Calculated properties

When tetragonal Fe6AlGe (P4/mmm) is calculated with PBEsol+DMFT at 600 K with a fixed double counting, the relative DMFT spectral weight of the magnetic ions at the poorer gap edge (taken as 0 for no gap or a gap set by a wide band) is 0.00 % and the electronic heat capacity coefficient by DMFT is 251.2 mJ/(mol K²).
We ran r2SCAN meta-GGA on monoclinic MnAl2Se2S2 (C2) and found that its Cv(50 K) is 42.0 J/(mol K), its Cv(100 K) is 87.5 J/(mol K), its Cv(200 K) is 135.8 J/(mol K), its Cv(298 K) is 154.0 J/(mol K), its Cv(600 K) is 168.7 J/(mol K) and its Cv(1000 K) is 172.2 J/(mol K).
We ran r2SCAN meta-GGA on triclinic VFeRu3 (P-1) and found that its energy above the ground-state hull is 139 meV per atom, its cohesive energy is 5.68 eV per atom, its density of states at the Fermi level is 0.81 per eV per atom, its band-structure Sommerfeld coefficient γ_band is 9.50 mJ/(mol K²) and its density is 10.36 g/cm^3.
When 2H-VSe2 is calculated with PBEsol+DMFT, the electronic specific heat coefficient is 15.222 mJ/(mol K²).
When monoclinic La2Ir2Ni (C2/m) is calculated with PBEsol+DMFT, the electronic specific heat coefficient is 7.100 mJ/(mol K²).
When cubic TiNiCuAl(110) surface (F-43m) (6.2 Å slab) is calculated with PBEsol+DMFT, the electronic specific heat coefficient is 8.220 mJ/(mol K²).
We ran r2SCAN+rVV10 on triclinic BaCu2SnSeS3 (P1) and found that its Cv(50 K) is 76.0 J/(mol K), its Cv(100 K) is 129.6 J/(mol K), its Cv(200 K) is 172.8 J/(mol K), its Cv(298 K) is 186.4 J/(mol K), its Cv(600 K) is 196.0 J/(mol K) and its Cv(1000 K) is 198.4 J/(mol K).
When monoclinic Mo2Al3 (C2/m) is calculated with PBEsol+DMFT, the electronic specific heat coefficient is 9.275 mJ/(mol K²).
We ran r2SCAN+rVV10 on InF4 (C2/m) and found that its phonon entropy at 50 K is 23.0 J/(mol K), its phonon entropy at 100 K is 54.0 J/(mol K), its phonon entropy at 200 K is 105.5 J/(mol K), its phonon entropy at 298 K is 144.5 J/(mol K), its phonon entropy at 600 K is 223.5 J/(mol K) and its phonon entropy at 1000 K is 285.5 J/(mol K).
When hexagonal MgRh6P4 (P-6m2) is calculated with r2SCAN meta-GGA, the energy above the ground-state hull is 32 meV per atom, the cohesive energy is 5.16 eV per atom, the density of states at the Fermi level is 0.40 per eV per atom, the band-structure Sommerfeld coefficient γ_band is 10.3 mJ/(mol K²) and the density is 8.42 g/cm^3.
When tetragonal Co4InSn2Sb (I4/mmm) is calculated with PBEsol+DMFT, the electronic specific heat coefficient is 20.312 mJ/(mol K²).
We ran r2SCAN meta-GGA on Zr6NiIr5 (Immm) and found that its energy above the ground-state hull is 99 meV per atom, its cohesive energy is 6.99 eV per atom, its density of states at the Fermi level is 0.63 per eV per atom, its band-structure Sommerfeld coefficient γ_band is 17.8 mJ/(mol K²), its density is 12.32 g/cm^3 and its heat of formation with spin-orbit effects included is -0.785 eV per atom.
We ran r2SCAN+rVV10 on C80Si20 glass (3.013 g/cc) (remark: a learned potential made the glass) and found that its vibrational entropy at 300 K is 0.817 k_B per atom and its zero point energy EZP is 140 meV per atom.
We ran r2SCAN+U on tetragonal Ca2YbCu2O4Cl2 (I4/mmm) and found that its energy above the ground-state hull is 86 meV per atom, its density of states at the Fermi level is 0.53 per eV per atom, its band-structure Sommerfeld coefficient γ_band is 13.8 mJ/(mol K²), its density is 5.39 g/cm^3 and its heat of formation with spin-orbit effects included is -2.313 eV per atom.
We ran r2SCAN meta-GGA on CaPd2Ga (R-3m) and found that its energy above the ground-state hull is 82 meV per atom, its cohesive energy is 4.01 eV per atom, its density of states at the Fermi level is 0.44 per eV per atom, its band-structure Sommerfeld coefficient γ_band is 4.12 mJ/(mol K²) and its density is 6.75 g/cm^3.
When tetragonal VMn5Al4 (P4/mmm) is calculated with r2SCAN meta-GGA, the energy above the ground-state hull is 51 meV per atom, the cohesive energy is 3.81 eV per atom, the density of states at the Fermi level is 0.47 per eV per atom, the band-structure Sommerfeld coefficient γ_band is 11.0 mJ/(mol K²) and the density is 5.14 g/cm^3.
We ran r2SCAN meta-GGA on orthorhombic SrTiSi2O7 (Cmcm) and found that its phonon entropy at 50 K is 12 J/(mol K), its phonon entropy at 100 K is 48 J/(mol K), its phonon entropy at 200 K is 125 J/(mol K), its phonon entropy at 298 K is 191 J/(mol K), its phonon entropy at 600 K is 342 J/(mol K) and its phonon entropy at 1000 K is 470 J/(mol K).
We ran r2SCAN meta-GGA on monoclinic TaMo (P21/m) and found that its energy above the ground-state hull is 7 meV per atom, its cohesive energy is 6.98 eV per atom, its density of states at the Fermi level is 0.53 per eV per atom, its band-structure Sommerfeld coefficient γ_band is 2.48 mJ/(mol K²), its density is 13.78 g/cm^3 and its heat of formation with spin-orbit effects included is -0.197 eV per atom.
We ran DFT (PBEsol) on tetragonal TaNi2Si2 (I4/mmm) and found that its lowest optical phonon frequency at Γ (imaginary shown as negative) is 135.7 1/cm, its mean linear expansion coefficient α at 300 K is 8.316 ppm/°C, its mode-averaged Grüneisen parameter at T = 300 K is 1.889, its Cp at 300 K is 110.45 J/(mol K) and its entropy at 298.15 K is 131.15 J/(mol K).
We ran r2SCAN meta-GGA on monoclinic Y6Zn2S (P21/c) and found that its energy above the ground-state hull is 35 meV per atom, its cohesive energy is 4.06 eV per atom, its density of states at the Fermi level is 0.50 per eV per atom, its band-structure Sommerfeld coefficient γ_band is 10.71 mJ/(mol K²) and its density is 4.76 g/cm^3.
When TmNi4In (F-43m) is calculated with r2SCAN meta-GGA, the energy above the ground-state hull is 0.0 meV per atom, the density of states at the Fermi level is 0.74 per eV per atom, the band-structure Sommerfeld coefficient γ_band is 10.50 mJ/(mol K²) and the density is 10.33 g/cm^3.
When hexagonal Bi(BF4)3 (P63/m) is calculated with r2SCAN meta-GGA, the phonon entropy at 50 K is 45 J/(mol K), the phonon entropy at 100 K is 123 J/(mol K), the phonon entropy at 200 K is 251 J/(mol K), the phonon entropy at 298 K is 352 J/(mol K), the phonon entropy at 600 K is 574 J/(mol K) and the phonon entropy at 1000 K is 762 J/(mol K).
We ran r2SCAN meta-GGA on orthorhombic AgAl4 (Immm) and found that its energy above the ground-state hull is 48 meV per atom, its cohesive energy is 3.42 eV per atom, its density of states at the Fermi level is 0.34 per eV per atom, its band-structure Sommerfeld coefficient γ_band is 3.95 mJ/(mol K²) and its density is 4.40 g/cm^3.
When monoclinic Lu2RuO5 (C2/m) is calculated with PET-OMat, harmonic, at constant volume, on a structure that the potential relaxed and DFT didn't, the MLIP harmonic CV(298 K) is 157.6 J/(mol K).
We ran r2SCAN meta-GGA on tetragonal Ag4ZnSn (P4/mmm) and found that its energy above the ground-state hull is 59 meV per atom, its cohesive energy is 2.66 eV per atom, its density of states at the Fermi level is 0.25 per eV per atom, its band-structure Sommerfeld coefficient γ_band is 3.48 mJ/(mol K²), its density is 9.41 g/cm^3 and its heat of formation with spin-orbit effects included is 0.041 eV per atom.
We ran r2SCAN+rVV10 on monoclinic Ba6BiSe2At3 (C2/m) and found that its energy above the ground-state hull is 0.0 meV per atom, its density of states at the Fermi level is 0.44 per eV per atom, its band-structure Sommerfeld coefficient γ_band is 12.5 mJ/(mol K²), its density is 5.97 g/cm^3 and its heat of formation with spin-orbit effects included is -1.709 eV per atom.
When tetragonal Ti3Co4Al (P4/mmm) is calculated with r2SCAN meta-GGA, the energy above the ground-state hull is 17 meV per atom, the cohesive energy is 5.06 eV per atom, the density of states at the Fermi level is 0.38 per eV per atom, the band-structure Sommerfeld coefficient γ_band is 7.20 mJ/(mol K²) and the density is 6.56 g/cm^3.
When YHfGa6 (P4/mmm) is calculated with r2SCAN meta-GGA, the energy above the ground-state hull is 41 meV per atom, the cohesive energy is 3.90 eV per atom, the density of states at the Fermi level is 0.26 per eV per atom, the band-structure Sommerfeld coefficient γ_band is 4.88 mJ/(mol K²), the density is 7.95 g/cm^3 and the heat of formation with spin-orbit effects included is -0.458 eV per atom.
When tetragonal Ti2TaMo3 (P4mm) is calculated with PBEsol+DMFT, the electronic specific heat coefficient is 17.874 mJ/(mol K²).
We ran PBEsol+DMFT on tetragonal TiIn (P4/mmm) (lattice fixed to that of TiAl) and found that its electronic specific heat coefficient is 4.686 mJ/(mol K²).
When orthorhombic BeGeN2 (Pna21) is calculated with r2SCAN, harmonic, at constant volume, the harmonic heat capacity at 298 K by r2SCAN is 58.0 J/(mol K).
When VCd3Ga3 (R-3m) is calculated with PBEsol+DMFT, the electronic specific heat coefficient is 7.868 mJ/(mol K²).